Simulation summary

| compound | symmetry | method | remark | result |
|---|---|---|---|---|
| a-Sc0.8La0.2O1.09N0.27/GaN | - | r2SCAN with hybrid band edges | a learned potential made the glass | hole injection barrier -0.238 eV |
| Au5Mg6Rh | Cmmm, #65 | r²SCAN | - | Bader volume averaged over Mg sites 5.6 Å³; Bader volume averaged over Rh sites 26.6 Å³; Bader volume averaged over Au sites 28.7 Å³ |
| Hf3Se2 | I4/mmm | HSE06 | doubtful: it includes the strain energy of another functional's geometry | E_form -1.06 eV atom⁻¹ |
| Bi5O12V2 | C2, #5 | r2SCAN+U shifted to the HSE06 gap | - | theoretical absorption threshold measured from the band-gap energy 0.01 eV; photon energy at which the direct absorption coefficient reaches 10 μm⁻¹ 3.19 eV; α_dir(589 nm) 0.00 per μm; ideal PCE at 0.5 μm absorber thickness (direct transitions only) 10.5 % |